trigonal SrZn2As2 (P-3m1, no. 164), vacancy on the arsenic sublattice (VAs)
functional: r2SCAN with HSE06 band edges
remark: further charges may be stable
zero phonon line (hole capture at charge -1): 0.75 eV
relaxation energy (hole capture at charge -1): 0.60 eV

orthorhombic Sr2ZnS3 (Pnma, no. 62), substitutional iron impurity at the zinc site (FeZn)
functional: r2SCAN with HSE06 band edges
zero phonon line (electron capture at charge +1): 1.92 eV
relaxation energy (electron capture at charge +1): 0.46 eV
mean phonon energy (electron capture at charge +1): 32 meV
lower bound on the Huang Rhys factor (electron capture at charge +1): 14.4
classical barrier to nonradiative capture (electron capture at charge +1): 1.15 eV
emission peak if radiative (electron capture at charge +1): 1.46 eV

trigonal ordered Ga0.5Al0.5N (P3m1, no. 156), antisite nitrogen on the aluminum sublattice (NAl)
functional: r2SCAN with HSE06 band edges
zero phonon line (electron capture at charge +1): 2.28 eV
relaxation energy (electron capture at charge +1): 0.77 eV
mean phonon energy (electron capture at charge +1): 59 meV
classical barrier to nonradiative capture (electron capture at charge +1): 0.74 eV
emission peak if radiative (electron capture at charge +1): 1.51 eV
emission width at 300 K (electron capture at charge +1): 0.56 eV

wolframite-type GaTaO4, vacancy on the tantalum sublattice (VTa)
functional: r2SCAN with HSE06 band edges
remark: further charges may be stable
zero phonon line (electron capture at charge -4): 2.42 eV
mean phonon energy (electron capture at charge -4): 52 meV
classical barrier to nonradiative capture (electron capture at charge -4): 0.13 eV

alpha-Bi2Mo3O12, substitutional tin impurity at the bismuth site (SnBi), site 4e at 0.09 0.13 0.42
functional: r2SCAN with HSE06 band edges
zero phonon line (hole capture at charge -1): 1.93 eV
relaxation energy (hole capture at charge -1): 0.80 eV
mean phonon energy (hole capture at charge -1): 59 meV
lower bound on the Huang Rhys factor (hole capture at charge -1): 13.5
classical barrier to nonradiative capture (hole capture at charge -1): 0.41 eV
emission peak if radiative (hole capture at charge -1): 1.14 eV

tetragonal ordered CuIn0.5Ga0.5S2 (I-4, no. 82), substitutional tin impurity at the indium site (SnIn)
functional: r2SCAN with HSE06 band edges
zero phonon line (hole capture at charge 0): 1.25 eV
relaxation energy (hole capture at charge 0): 0.42 eV
mean phonon energy (hole capture at charge 0): 29 meV
lower bound on the Huang Rhys factor (hole capture at charge 0): 14.5
classical barrier to nonradiative capture (hole capture at charge 0): 0.40 eV
emission peak if radiative (hole capture at charge 0): 0.82 eV